Computed values

With r²SCAN, we obtain for Sr$_2$Rh$_3$ZnGa$_4$ intermetallic (space group P$\bar{4}$m2, No. 115) a DOS at E$_F$ of 0.51 per eV per atom.
With r²SCAN+rVV10 with HSE06 band edges, we obtain for BaSnO$_3$(110) with a FeAl$_3$Si$_2$(001) overlayer, coincidence cell 2 (remark: this method failed a lab check: a barrier's change between two metals on one substrate) a φ$_{Bn}$ of -0.822 eV and a φ$_{Bp}$ of 3.41 eV.
Calculations on Sr$_4$PdZn intermetallic (space group C2/c, No. 15) with r²SCAN yield a PDOS(E$_F$) of strontium 4d orbitals per eV per atom of Sr of 0.73, a PDOS(E$_F$) of palladium 4d orbitals per eV per atom of Pd of 0.079 and a PDOS(E$_F$) of zinc 3d orbitals per eV per atom of Zn of 0.005.
Calculations on Rb3TlCl4 (space group I4/mmm) (+3% biaxial strain in the (100) plane) with DD-RSH-CAM yield a calculated E$_g$^dir of 6.663 eV.
Calculations on an Au substitutional on Ru (AuRu) (next to 6 Ru and 8 Zr) in Zr$_2$Ru$_3$In intermetallic (space group P4/mmm, No. 123) (1 in 12) with HISS yield an average DOS within approximately ±0.4 eV of the Fermi level of 0.218 states/eV per atom.
Calculations on NbCuO$_3$F (space group P$\bar{1}$, No. 2) with r²SCAN yield a largest local spin moment inside an integration sphere of 0.69 μ_B.
Calculations on Bi4STe5 (space group Cm) with MACE-MPA-0+D3(BJ) (machine-learned potential) (remark: without LO-TO splitting) yield a maximum zone-center phonon frequency (no LO-TO splitting) of 203 1/cm.
With r²SCAN+rVV10, we obtain for Cu$_3$TaSe$_4$(110) on CaF$_2$(110) a W$_{sep}$ of 0.529 J/m2 and a closest atomic contact across the interface of 1.94 Å.
Calculations on 2H-NbLiS$_2$ with r²SCAN yield a 1D u$_{rms}$(Li) at 298 K of 0.128 Å, a 1D u$_{rms}$(Nb) at 298 K of 0.059 Å and a 1D u$_{rms}$(S) at 298 K of 0.070 Å.
Calculations on negative charge carriers (e⁻) in MgCd$_2$ZnSe$_4$ (magnesium cadmium zinc selenide) (space group I$\bar{4}$, No. 82) with r²SCAN + SOC yield a (PF/τ)_max (300 K) of 1.5 ×10¹⁰ W/(m K² s), a (PF/τ)_max (600 K) of 4.2 ×10¹⁰ W/(m K² s) and a (PF/τ)_max (900 K) of 7.4 ×10¹⁰ W/(m K² s).
With GAM, we obtain for Pt$_3$Au$_6$ZnHg$_2$ intermetallic (space group Cmm2, No. 35) (+2% biaxial strain in the (100) plane, other dimensions held) an average DOS within approximately ±0.4 eV of the Fermi level of 0.342 states/eV per atom, a strain energy of 8.438 meV/atom and a mean biaxial stress (tension positive) of 3.787 GPa.
Calculations on Sc2Ni3Pt3 (space group Pmmm) with r²SCAN yield a stiffness coefficient c$_{44}$ of 107 GPa, a stiffness coefficient c$_{55}$ of 111 GPa and a stiffness coefficient c$_{66}$ of 126 GPa.
With r²SCAN+U, we obtain for CrCaSiO$_5$ (space group C2/c, No. 15) a magnetic moment at the Cr site of 1.74 μ_B.
With HSE06 + SOC, we obtain for holes in Cu2MgSiTeSe3 (space group Cm) a Seebeck coefficient (1e+18 cm⁻³ doping, 300 K) of 455 μV K⁻¹, a Seebeck coefficient (1e+19 cm⁻³ doping, 300 K) of 266 μV K⁻¹, a Seebeck coefficient (1e+20 cm⁻³ doping, 300 K) of 127 μV K⁻¹ and a Seebeck coefficient (1e+21 cm⁻³ doping, 300 K) of 70 μV K⁻¹.
Calculations on TiZrCN (space group R3m, No. 160) with r²SCAN yield a PDOS(E$_F$) of zirconium 4d orbitals per eV per atom of Zr of 0.33, a PDOS(E$_F$) of titanium 3d orbitals per eV per atom of Ti of 0.61, a PDOS(E$_F$) of carbon 2p orbitals per eV per atom of C of 0.11 and a PDOS(E$_F$) of nitrogen 2p orbitals per eV per atom of N of 0.12.
Calculations on ordered Mg$_{0.75}$Hg$_{0.25}$Te (space group P$\bar{4}$3m, No. 215) with PBEsol (remark: doubtful: two programs disagree under PBEsol) yield an isotropically averaged linear thermal expansion coefficient (TEC) at 300 K of 3.464 ×10⁻⁶ K⁻¹.